Simulation summary

Within r2SCAN, harmonic, at constant volume, KSbB2O6 (Cc) is found to have a CV(298 K) from r2SCAN harmonic phonons of 158 J/(mol K). Sc5HfZn6 (Cmmm) was studied in r²SCAN, where its energy above the convex hull equals 14 meV atom⁻¹, its cohesive energy (E_coh) equals 3.31 eV per atom, its DOS at EF equals 0.69 per eV per atom, its band-structure Sommerfeld coefficient γ_band equals 19.4 mJ/(mol K²), its density equals 6.01 g/cc and its DFT+SOC formation energy equals -0.368 eV per atom. Y3MgAl8 (R3m) was studied in r²SCAN, where its energy above the convex hull equals 23 meV atom⁻¹, its cohesive energy (E_coh) equals 4.00 eV per atom, its DOS at EF equals 0.61 per eV per atom, its band-structure Sommerfeld coefficient γ_band equals 17.3 mJ/(mol K²) and its density equals 3.55 g/cc. Within r²SCAN, MnNi2Pd (P4/mmm) is found to have an energy above the convex hull of 61 meV atom⁻¹, a cohesive energy (E_coh) of 4.37 eV per atom, a DOS at EF of 0.48 per eV per atom, a band-structure Sommerfeld coefficient γ_band of 4.52 mJ/(mol K²) and a density of 9.28 g/cc. Ta3VC2 (Pm) was studied in PBEsol+DMFT, where its Sommerfeld coefficient γ equals 4.752 mJ/(mol K²). BaPt2Al3 (Cmcm) was studied in r²SCAN, where its energy above the convex hull equals 0.0 meV atom⁻¹, its cohesive energy (E_coh) equals 5.00 eV per atom, its DOS at EF equals 0.34 per eV per atom, its band-structure Sommerfeld coefficient γ_band equals 4.86 mJ/(mol K²), its density equals 8.40 g/cc and its DFT+SOC formation energy equals -0.954 eV per atom. Within r²SCAN, Ba3MoO6 (R-3) is found to have a vibrational entropy at 50 K of 31 J/(mol K), a vibrational entropy at 100 K of 88 J/(mol K), a vibrational entropy at 200 K of 188 J/(mol K), a vibrational entropy at 298 K of 266 J/(mol K), a vibrational entropy at 600 K of 423 J/(mol K) and a vibrational entropy at 1000 K of 547 J/(mol K). Within r²SCAN, Mg5Pt2Ga5 (C2/m) is found to have an energy above the convex hull of 63 meV atom⁻¹, a cohesive energy (E_coh) of 3.29 eV per atom, a DOS at EF of 0.27 per eV per atom, a band-structure Sommerfeld coefficient γ_band of 7.7 mJ/(mol K²), a density of 6.59 g/cc and a DFT+SOC formation energy of -0.442 eV per atom. Ag6SnTe4 (Fmm2) was studied in r2SCAN+rVV10, where its energy above the convex hull equals 75 meV atom⁻¹, its cohesive energy (E_coh) equals 3.00 eV per atom, its DOS at EF equals 0.007 per eV per atom, its band-structure Sommerfeld coefficient γ_band equals 0.18 mJ/(mol K²), its density equals 7.69 g/cc and its DFT+SOC formation energy equals -0.038 eV per atom. Within PBEsol+DMFT, Co3Cu2Al2 (R3m) is found to have a Sommerfeld coefficient γ of 64.995 mJ/(mol K²). Within r2SCAN+rVV10, La12Co5Rh (C2/m) is found to have an energy above the convex hull of 116 meV atom⁻¹, a cohesive energy (E_coh) of 4.55 eV per atom, a DOS at EF of 1.00 per eV per atom, a band-structure Sommerfeld coefficient γ_band of 42.3 mJ/(mol K²) and a density of 6.31 g/cc. palladium pyrophosphate (Pd2P2O7) (C2/c) was studied in r²SCAN, where its heat capacity Cv at 50 K equals 31 J/(mol K), its heat capacity Cv at 100 K equals 75 J/(mol K), its heat capacity Cv at 200 K equals 138 J/(mol K), its heat capacity Cv at 298 K equals 179 J/(mol K), its heat capacity Cv at 600 K equals 238 J/(mol K) and its heat capacity Cv at 1000 K equals 258 J/(mol K). Zr5P2Te4 (R-3m) was studied in r2SCAN+rVV10, where its energy above the convex hull equals 26 meV atom⁻¹, its cohesive energy (E_coh) equals 5.55 eV per atom, its DOS at EF equals 0.27 per eV per atom, its band-structure Sommerfeld coefficient γ_band equals 6.9 mJ/(mol K²), its density equals 6.60 g/cc and its DFT+SOC formation energy equals -1.275 eV per atom. W2Fe5SiB2 (P4/mbm) was studied in r²SCAN, where its energy above the convex hull equals 121 meV atom⁻¹, its cohesive energy (E_coh) equals 5.79 eV per atom, its DOS at EF equals 0.59 per eV per atom, its band-structure Sommerfeld coefficient γ_band equals 14.0 mJ/(mol K²), its density equals 11.26 g/cc and its DFT+SOC formation energy equals -0.153 eV per atom. Au2Al with 2/8 of the Al sublattice occupied by In was studied in r²SCAN, where its volume change vs. the unreacted elements equals -3.69 %, its formation enthalpy ΔHf equals -0.263 eV/atom and its ΔE vs. competing phases equals 0.023 eV/atom. Fe2HfSi (Cmcm) was studied in r²SCAN, where its energy above the convex hull equals 104 meV atom⁻¹, its cohesive energy (E_coh) equals 5.50 eV per atom, its DOS at EF equals 0.48 per eV per atom, its band-structure Sommerfeld coefficient γ_band equals 4.52 mJ/(mol K²), its density equals 9.35 g/cc and its DFT+SOC formation energy equals -0.412 eV per atom.